First-principles data

With the bands' velocities (r²SCAN, with PBEsol's spin-orbit correction), we obtain for monoclinic Zr4AsTe5 in C2/m, monoclinic a plasma energy ħω_p calculated with r2SCAN, including any SOC shift of 2.14 eV.
Calculations on YZrPt6 in Fm-3m (spin-orbit: if heavy) with the bands' velocities (r²SCAN, with PBEsol's spin-orbit correction) yield a plasma energy ħω_p calculated with r2SCAN, including any SOC shift of 3.65 eV.